Simulation summary

At the r2SCAN meta-GGA level, scheelite-type potassium pertechnetate (temp. 300 K) shows a c-axis lattice thermal conductivity of 0.90 W m-1 K-1.
According to r2SCAN with HSE06's shift, melt-quenched amorphous Ge<sub>31</sub>As<sub>15</sub>Te<sub>54</sub> (remark: a learned potential made the glass) has a refractive index n at λ = 1550 nm of 4.395.